Computed values

rhombohedral perovskite praseodymium aluminate by RPBE → ΔE_f -2.99 eV per atom
InPuSn2Cl8 [P-1, no. 2] by r2SCAN+U → ΔE_f -1.51 eV per atom
TiNi2 [I4/mmm, no. 139] by r²SCAN → ΔE_f -0.38 eV per atom
SrPb4Se4S [Immm, no. 71] by r²SCAN → ΔE_f -1.02 eV per atom